Calculated properties

Zn2CdO3 in Imm2, orthorhombic, gap: HSE06, wavelength: 589, thickness: 500; an independent-particle absorption spectrum (r2SCAN+rVV10, shifted to HSE06's gap); calculated optical absorption edge minus bandgap 0.00 eV; index of refraction at 589 nm 2.30; refractive-index anisotropy at 589 nm 0.015
Bi2TiO5 in Cmc21; an independent-particle absorption spectrum (r2SCAN, shifted to HSE06's gap); calculated optical absorption edge minus bandgap 0.10 eV; refractive-index anisotropy at 589 nm 0.030; index of refraction at 589 nm 2.29
m-zirconium dioxide, gap: HSE06, wavelength: 589, thickness: 500; an independent-particle absorption spectrum (r2SCAN, shifted to HSE06's gap); calculated optical absorption edge minus bandgap 0.06 eV; index of refraction at 589 nm 2.16; refractive-index anisotropy at 589 nm 0.087; vs lab value: refractive index 2.15 (monoclinic), size of the birefringence 0.07 (baddeleyite, single crystal, at 589 nm)
LaBN2 in P-1, triclinic, gap: HSE06, wavelength: 589, thickness: 500; an independent-particle absorption spectrum (r2SCAN, shifted to HSE06's gap); calculated optical absorption edge minus bandgap 0.24 eV; index of refraction at 589 nm 2.51; refractive-index anisotropy at 589 nm 0.179
InGaO2 in I4/mcm; an independent-particle absorption spectrum (r2SCAN, shifted to HSE06's gap); calculated optical absorption edge minus bandgap 0.38 eV; refractive-index anisotropy at 589 nm 0.717; index of refraction at 589 nm 2.60
KInO2 in R-3m; an independent-particle absorption spectrum (r2SCAN, shifted to HSE06's gap); calculated optical absorption edge minus bandgap 0.42 eV; refractive-index anisotropy at 589 nm 0.075; index of refraction at 589 nm 1.89